- rhombohedral ThClF3 (R-3m): HSE06 hybrid DFT unit-cell volume (hexagonal axes) 268.5 Å³, number of atoms in the cell 15
- rhombohedral Ca2LaN2 (R-3m): rVV10 volume of the conventional unit cell (hexagonal axes) 335.0 Å³, number of atoms in the cell 15
- trigonal In2AlSb2As (P3m1): DFT (PBE) unit-cell volume 192.0 Å³, number of formula units Z 1, volume per atom 32.00 Å³
- tetragonal Cs4AgBr2Cl (P4/mmm): r2SCAN meta-GGA unit cell volume (Z = 1) 390.5 Å³